{"formula": "La3LuO", "sg": "Pm-3m", "xc": "r2SCAN+D3(BJ)-ATM", "volume per atom [Å3/atom]": 27.2}
{"formula": "Pt2Mg", "sg": "Fd-3m", "xc": "WC", "volume per atom [Å3/atom]": 17.2}